Calculated properties

## trigonal Np$_{2}$Se (P-3m1)
DFT (r2SCAN) results
unit cell volume: 59.61 Å³
number of atoms in the cell: 3

## orthorhombic Br$_{4}$Cd$_{2}$F$_{2}$Zn (Pmmm)
DFT (r2SCAN) results
unit-cell volume: 518.2 Å³
number of atoms in the cell: 18
volume per atom: 28.79 Å³

## TaNi3Al2 (P4/mmm)
DFT (PBEsol) results
cell volume: 74.39 Å³
number of atoms in the cell: 6
volume per atom: 12.40 Å³

## trigonal Co$_{2}$O$_{6}$Te (P-31m)
r2SCAN+U results
unit cell volume (9 atoms): 83.61 Å³

## cubic MoNiW$_{2}$ (Fm-3m)
EAM (force field) results
volume of the conventional unit cell: 239.7 Å³
number of atoms in the cell: 16

## orthorhombic perovskite calcium zirconate
hybrid DFT (HSE06) results
conventional cell volume (Z = 4): 257.8 Å³

## tetragonal Ge$_{4}$NbRu$_{5}$ (P4/mmm)
LAK results
unit-cell volume: 146.0 Å³
number of formula units Z: 1
volume per atom: 14.60 Å³

## orthorhombic AlMnPb (Pnma)
DFT (PBEsol) results
conventional cell volume (12 atoms): 227.4 Å³
volume per atom: 18.95 Å³

## Ba3Sr2CdO6 (C2)
DFT (PBEsol) results
cell volume: 437.9 Å³
number of formula units Z: 2

## tetragonal AlMo$_{7}$ (P4/mmm)
DFT (r2SCAN) results
cell volume: 124.0 Å³
number of formula units Z: 1

## Zr2TiSnO8 (C222)
DFT (PBEsol) results
volume of the unit cell (24 atoms): 322.7 Å³

## InUCl4 (C2/c)
r2SCAN+U results
volume of the conventional unit cell: 795.6 Å³
number of formula units Z: 4